| Formula | Space group | Method | Result |
|---|---|---|---|
| rock-salt GeSe | Fm-3m | PBEsol | volume of the conventional unit cell (Z = 4) 172.1 Å³ |
| Al4CuFe3 | P4/mmm | r²SCAN | volume of the conventional unit cell 101.2 Å³; number of atoms in the cell 8 |